Computed values

| compound | symmetry | system | theory | surface energy γ [J/m²] |
|---|---|---|---|---|
| Tc2CrC2(10-12) | P6_3/mmc | treated as non-magnetic | r2SCAN meta-GGA | 3.37 |
| Ti8NiCa3F40(010) | Cm | - | r2SCAN meta-GGA | 0.28 |
| InLa5N4(0001) | P6_3/mmc | - | r2SCAN meta-GGA | 1.00 |
| Ga3In2N3As2(010) | Cm | thickness t = 3.6 Å | r2SCAN meta-GGA | 0.46 |